First-principles data

formula; space group; functional; volume-specific absorption cross-section σ_abs/V of a small sphere in H₂O (400–700 nm) [μm²/μm³]; volume-specific absorption cross-section σ_abs/V of a small sphere in H₂O (700–1350 nm) [μm²/μm³]
monoclinic NaCuSe3; C2/c; r2SCAN; 19; 12